crystal, space group, method, mass enhancement by DMFT, "electronic heat capacity coefficient γ by DMFT, per formula unit [mJ/(mol K²)]", instantaneous local moment by DMFT [μB], lasting local moment by DMFT [μB], paramagnet's gap by DMFT [eV]
Ni4Sr3Li3N4, "Immm, #71", "PBEsol+DMFT at 600 K, paramagnetic", 1.46, 22.5, 0.995, 0.16, 0.0
IrBa3O5, "Immm, #71", "PBEsol+DMFT at 600 K, paramagnetic", 1.38, 7.3, 1.337, 0.29, 0.0
W3ZrN4, "Pm-3m, #221", "PBEsol+DMFT at 600 K, paramagnetic", 1.17, 11.5, 1.642, 0.17, 0.0